Computed values

| compound | space group | theory | result |
|---|---|---|---|
| Co2GaNb | I4/mmm | r²SCAN | unit cell volume (Z = 2) 103.9 Å³ |
| Ta3W | Cmmm | r²SCAN | unit cell volume (8 atoms) 140.1 Å³ |
| Al2GeSe3Br2 | P-3m1 | r²SCAN+D4 | unit cell volume (16 atoms) 444.2 Å³ |
| CuLiMg2O8V2 | Amm2 | MS0 | unit cell volume (Z = 2) 304.0 Å³ |